crystal	symmetry	functional	remark	energy of formation [eV per atom]
Pt2Fe	I4_1/amd, No. 141	r2SCAN	-	-0.31
Cd2KRbAs2	P-3m1, No. 164	BEEF-vdW	-	-0.42
ZnRhMg	Amm2, No. 38	r2SCAN+rVV10	doubtful: it includes the strain energy of another functional's geometry	-0.44
L12 Ni3Mn	-	r2SCAN	-	-0.20
TaHfTe4	C2/m, No. 12	r2SCAN+rVV10	-	-0.66
CsPCl6	F-43m	r2SCAN	-	-1.13
MoMnN2	P6_3/mmc, No. 194	r2SCAN	-	-0.65
MoNb2S6	Cm, No. 8	r2SCAN+D3(BJ)	-	-1.22
Sn3Hf2Te10	P-3m1, No. 164	rev-vdW-DF2	-	-0.37
Ag2CdGeS2Se2	Fmm2	mBEEF	doubtful: it includes the strain energy of another functional's geometry	-0.37
YLa2MgN	P4/mmm, No. 123	r2SCAN-L	-	-0.33
Nb5Ru4Si4	I4/m	r2SCAN	-	-0.64